DFT results

Task: estimate the r2SCAN+rVV10 result for β-indium iodate.
Answer: quadrupole coupling size (I) 970 MHz and highest NQR line (I) 290 MHz